Computed values

With r²SCAN, we obtain for V₄Zn [No. 139] a largest spin moment within a sphere of 1.43 μB. With r²SCAN+rVV10, we obtain for CoTiW₂S₆ [No. 156] a largest atomic moment of 1.41 μB, a magnetisation of 0.00 T, a size of the spin polarisation at Fermi level of 0.00 % and a lead of parallel spins over the best other order of -58 meV per magnetic atom.